K2MgAu9 (space group P-6m2, #187) by r2SCAN meta-GGA => magnetic moment 0.00 μB/formula unit
RuVO4 (space group Cc) by r2SCAN meta-GGA (remark: the magnetic order is undecided) => magnetic moment 0.00 μB/formula unit